First-principles data

Nb6NiC4 in Cmcm was studied in r2SCAN meta-GGA, where its CIE L* equals 77, its redness (a*) equals 0.00, its color parameter b* equals 5 and its CIELAB chroma C* equals 5. Within r2SCAN+SOC, negative charge carriers (e⁻) in SrPdF4 in I4/mcm is found to have a maximum S²σ/τ at 300 K of 13 ×10¹⁰ W/(m K² s), a maximum S²σ/τ at 600 K of 24 ×10¹⁰ W/(m K² s) and a maximum S²σ/τ at 900 K of 26 ×10¹⁰ W/(m K² s). F on S's site in BaPdS2 in Cmcm (in the growth that favours it most) was studied in r2SCAN+rVV10 with HSE06 band edges, where its E_form (E_F at midgap) equals 1.61 eV. Within r2SCAN meta-GGA, PtSn4 in P4/nbm is found to have a mean net atomic charge of Pt from Bader analysis of -1.28 e and a mean net atomic charge of Sn from Bader analysis of 0.32 e. Within r2SCAN+rVV10 with HSE06 band edges, ZnTiO3(0001)/MoSe2(0001) is found to have a band offset VBM(film) − VBM(substrate) of -1.45 eV and a band offset CBM(film) − CBM(substrate) of 1.91 eV. LaIrZn3 in Cmcm was studied in r2SCAN meta-GGA, where its imaginary part of the interband dielectric function at 0.5 eV equals 91, its imaginary part of the interband dielectric function at 0.75 eV equals 58, its imaginary part of the interband dielectric function at 1 eV equals 37, its imaginary part of the interband dielectric function at 1.25 eV equals 34, its imaginary part of the interband dielectric function at 1.5 eV equals 26 and its imaginary part of the interband dielectric function at 2 eV equals 17. RbTlAl2O4 in Pbca was studied in HSE06 hybrid DFT, where its computed E_g (direct) equals 3.98 eV. beta′-AgZn in Pm-3m was studied in r2SCAN meta-GGA, where its shortest Ag–Zn bond length equals 2.72 angstrom.